Crystal  Space group  Functional  Mean phonon frequency ⟨ω⟩ for Cu atoms [cm^-1]  Mean phonon frequency ⟨ω⟩ for F atoms [cm^-1]
monoclinic CuF2  P21/c  r2SCAN  214  299